| Compound | Space group | Method | Result |
|---|---|---|---|
| CoGa2O4 | Imma | r2SCAN+D3 | unit cell volume 283.9 Å³; number of formula units Z 4 |
| Ba2Cu3O7Sc | Pmmm | DFT (PBE) | volume of the conventional unit cell (13 atoms) 175.3 Å³; volume per atom 13.48 Å³ |
| LiNb2O12Sr4Ta | I4/mmm | hybrid DFT (HSE06) | cell volume 518.6 Å³; number of atoms in the cell 40 |
| CoMn | R-3m | DFT (r2SCAN) | cell volume (hexagonal axes) 151.9 Å³; number of atoms in the cell 12 |
| Ag2SnZn | Fm-3m | DFT (PBEsol) | conventional cell volume (Z = 4) 292.0 Å³ |
| CdSiP2 | Pmc21 | DFT (r2SCAN) | volume of the conventional unit cell 170.4 Å³; number of formula units Z 2; volume per atom 21.30 Å³ |
| η-AlF3 | - | DFT (r2SCAN) | unit cell volume 894.1 Å³; number of formula units Z 16 |
| Nb3Pd4Si4 | Immm | DFT (PBEsol) | volume of the conventional unit cell 329.9 Å³; number of atoms in the cell 22; volume per atom 14.99 Å³ |
| ZrTiI4 | Cm | HSE06+D3 | volume of the unit cell 373.7 Å³; number of atoms in the cell 12 |
| C18H14N8 | P21/c | r2SCAN+rVV10 | cell volume 772.8 Å³; number of atoms in the cell 80 |
| B3EuLiS6 | Cc | PBE+U | volume of the unit cell (44 atoms) 947.8 Å³ |
| Ag3Al5 | Amm2 | DFT (PBEsol) | unit cell volume (16 atoms) 260.5 Å³; volume per atom 16.28 Å³ |